Simulation summary

## Ag2MnSiSe4 in Pmn21
HSE06 results
strongest infrared line in HSE06: 395 cm⁻¹
strength of the strongest infrared line in HSE06: 344 km/mol per formula unit
strength per volume of all the infrared lines in HSE06: 7.70 km/mol per Å³
share of the strongest infrared line in the strength of all, in HSE06: 22 %
highest vibration at Γ, without the longitudinal shift, in HSE06: 432 cm⁻¹